Calculated properties

Compound, Symmetry, Theory, Result
CaPt₄Zn₄, #137, r²SCAN, Zn quadrupolar coupling magnitude 24.9 MHz; highest-frequency Zn NQR line 6.94 MHz
Y4GaSbN, Cmcm, r²SCAN, Sb quadrupolar coupling magnitude 96.5 MHz; highest-frequency Sb NQR line 28.5 MHz; main component V_zz of the EFG tensor at N 3.75 ×10²¹ V/m²; EFG asymmetry parameter η at the N site 0.00; N quadrupolar coupling magnitude 1.86 MHz; highest-frequency N NQR line 1.39 MHz
CrMnRu₂, #38, r²SCAN, Mn quadrupolar coupling magnitude 23.8 MHz; highest-frequency Mn NQR line 7.15 MHz
RbInSnCl₆, #149, r2SCAN+rVV10, In quadrupolar coupling magnitude 2.70 MHz; highest-frequency In NQR line 0.450 MHz; main component V_zz of the EFG tensor at Sn 2.45 ×10²¹ V/m²; EFG asymmetry parameter η at the Sn site 0.00; main component V_zz of the EFG tensor at Cl 9.73 ×10²¹ V/m²; EFG asymmetry parameter η at the Cl site 0.79
NbMnSi, Pnma, r²SCAN, Mn quadrupolar coupling magnitude 9.90 MHz; highest-frequency Mn NQR line 2.74 MHz; main component V_zz of the EFG tensor at Si 0.42 ×10²¹ V/m²; EFG asymmetry parameter η at the Si site 0.41
Ba₃VBS₇, #62, r2SCAN+rVV10, B quadrupolar coupling magnitude 2.44 MHz; highest-frequency B NQR line 1.23 MHz
Ba₆N₃I₂Cl, #164, r2SCAN+rVV10, Cl quadrupolar coupling magnitude 1.58 MHz; highest-frequency Cl NQR line 0.788 MHz
Sr₂Ni₂As₂N, #12, r²SCAN, Ni quadrupolar coupling magnitude 8.39 MHz; highest-frequency Ni NQR line 4.54 MHz; main component V_zz of the EFG tensor at As 4.53 ×10²¹ V/m²; EFG asymmetry parameter η at the As site 0.55; As quadrupolar coupling magnitude 34.0 MHz; highest-frequency As NQR line 17.9 MHz